Calculations on HfO8TiZr2 (space group #35) with DFT (PBE) yield a unit cell volume of 296.7 Å³ and a number of formula units Z of 2.

Calculations on BaFe2O6Zr (space group #123) with DFT (PBEsol) yield a unit cell volume of 106.6 Å³, a number of formula units Z of 1 and a volume per atom of 10.66 Å³.